{"compound": "AuCl2", "space_group": "P-1, #2", "method": "r²SCAN", "field gradient Vzz at Cl [10²¹ V/m²]": 34.59, "asymmetry η of the gradient at Cl": 0.06, "quadrupole resonance frequency of ³⁵Cl [MHz]": 34.19, "quadrupole coupling of ³⁵Cl [MHz]": 68.33}
{"compound": "AlAsCl8", "space_group": "F-43m, #216", "method": "r2SCAN+D4", "field gradient Vzz at Cl [10²¹ V/m²]": 37.33, "asymmetry η of the gradient at Cl": 0.00, "quadrupole resonance frequency of ³⁵Cl [MHz]": 36.87, "quadrupole coupling of ³⁵Cl [MHz]": 73.75}